{"formula": "monoclinic UTiSe4", "sg": "#10", "xc": "r2SCAN+rVV10", "formation energy per atom [eV per atom]": -1.3}
{"formula": "monoclinic Sc2Cr2O7", "sg": "#12", "xc": "DFT-r2SCAN", "mean Cr spin magnetic moment including the spin polarization it induces [μB]": 1.86}
{"formula": "hexagonal Ta3GaC2", "sg": "#194", "case": "(10-10) surface, terminated by 0.5 Ga (out of TaGa) over Ta (out of TaC), C (out of TaC), TaGa0.5 (out of TaGa) and TaC", "xc": "DFT-r2SCAN", "isotropic surface stress f (tensile positive) [N/m]": 1.8}
{"formula": "tetragonal ordered BaIn0.5Ga1.5Sn2", "sg": "#115", "xc": "DFT-r2SCAN", "⟨ε_2^inter⟩ (800–2500 nm)": 23}